Computed values

Q: What does DFT (r2SCAN) give for Rb2Pd3S4 (Fddd)?
A: The electron Fröhlich parameter α_e is 2.45, the E_b (electron polaron) is 32 meV, the electron polaron effective mass is 2.0 m₀ and the mean longitudinal optical phonon energy is 13 meV.

Q: What does r2SCAN+rVV10 and r2SCAN give for Tl₂PdCl₄ (P4/mmm)?
A: The electron Fröhlich parameter α_e is 5.13, the E_b (electron polaron) is 79 meV, the Fröhlich polaron coupling constant for holes is 3.80, the h⁺ polaron binding energy is 57 meV, the h⁺ polaron eff. mass is 1.3 m₀ and the mean longitudinal optical phonon energy is 14 meV.

Q: What does r2SCAN+rVV10 and r2SCAN give for LiIn(IO3)4 (P-1)?
A: The electron Fröhlich parameter α_e is 3.09, the E_b (electron polaron) is 160 meV, the electron polaron effective mass is 2.2 m₀, the Fröhlich polaron coupling constant for holes is 5.99 and the mean longitudinal optical phonon energy is 50 meV.

Task: estimate the DFT (r2SCAN) result for MgPdF6 (P-31c).
Answer: electron Fröhlich parameter α_e 4.85, E_b (electron polaron) 322 meV and mean longitudinal optical phonon energy 62 meV

Task: estimate the DFT (r2SCAN) result for BaAl2Ge2O8 (C2/c).
Answer: electron Fröhlich parameter α_e 3.04, E_b (electron polaron) 144 meV, electron polaron effective mass 0.85 m₀ and mean longitudinal optical phonon energy 45 meV

Task: estimate the DFT (r2SCAN) result for Cu₂MgF₈ (P2₁/c).
Answer: electron Fröhlich parameter α_e 4.93, E_b (electron polaron) 229 meV and mean longitudinal optical phonon energy 45 meV

Task: estimate the DFT (r2SCAN) result for RbScHBP₂O₉ (P1̄).
Answer: electron Fröhlich parameter α_e 13.5, Fröhlich polaron coupling constant for holes 9.13 and mean longitudinal optical phonon energy 72 meV

Q: What does DFT (r2SCAN) give for SrGa₂(P₂O₇)₂ (P1̄)?
A: The electron Fröhlich parameter α_e is 3.04, the E_b (electron polaron) is 172 meV, the electron polaron effective mass is 0.95 m₀, the Fröhlich polaron coupling constant for holes is 9.82 and the mean longitudinal optical phonon energy is 54 meV.

Q: What does DFT (r2SCAN) give for half-Heusler LuNiSb (F4̄3m)?
A: The electron Fröhlich parameter α_e is 0.195, the E_b (electron polaron) is 4.8 meV, the Fröhlich polaron coupling constant for holes is 0.118, the h⁺ polaron binding energy is 2.9 meV, the h⁺ polaron eff. mass is 0.31 m₀ and the mean longitudinal optical phonon energy is 25 meV.

Task: estimate the DFT (r2SCAN) result for neodymium aluminate perovskite (R3̄c).
Answer: electron Fröhlich parameter α_e 2.59, E_b (electron polaron) 189 meV, electron polaron effective mass 1.6 m₀ and mean longitudinal optical phonon energy 70 meV

Q: What does DFT (r2SCAN) give for Mg₂AlSbO₆ (R3)?
A: The electron Fröhlich parameter α_e is 1.63, the E_b (electron polaron) is 146 meV, the electron polaron effective mass is 0.58 m₀, the Fröhlich polaron coupling constant for holes is 4.77, the h⁺ polaron binding energy is 451 meV and the mean longitudinal optical phonon energy is 88 meV.

Task: estimate the r2SCAN+rVV10 and r2SCAN result for GaAlSb₂ (P4̄m2).
Answer: electron Fröhlich parameter α_e 0.056, E_b (electron polaron) 1.8 meV, electron polaron effective mass 0.13 m₀, Fröhlich polaron coupling constant for holes 0.090, h⁺ polaron binding energy 2.9 meV and h⁺ polaron eff. mass 0.33 m₀

Q: What does DFT (r2SCAN) give for Ba₇Cl₂F₁₂ (P6̄)?
A: The electron Fröhlich parameter α_e is 4.54, the E_b (electron polaron) is 179 meV, the electron polaron effective mass is 2.1 m₀, the Fröhlich polaron coupling constant for holes is 16.3 and the mean longitudinal optical phonon energy is 37 meV.

Task: estimate the DFT (r2SCAN) result for InGeO3 (P-31m).
Answer: electron Fröhlich parameter α_e 1.10, E_b (electron polaron) 73 meV, electron polaron effective mass 0.31 m₀, Fröhlich polaron coupling constant for holes 2.11, h⁺ polaron binding energy 142 meV and h⁺ polaron eff. mass 1.4 m₀

Q: What does DFT (r2SCAN) give for RbB3O5 (P212121)?
A: The electron Fröhlich parameter α_e is 3.60, the E_b (electron polaron) is 185 meV, the electron polaron effective mass is 1.3 m₀ and the mean longitudinal optical phonon energy is 48 meV.

Q: What does DFT (r2SCAN) give for YScW₂N₆ (C2/c)?
A: The electron Fröhlich parameter α_e is 1.39, the E_b (electron polaron) is 101 meV, the electron polaron effective mass is 1.6 m₀, the Fröhlich polaron coupling constant for holes is 1.24, the h⁺ polaron binding energy is 90 meV and the h⁺ polaron eff. mass is 1.2 m₀.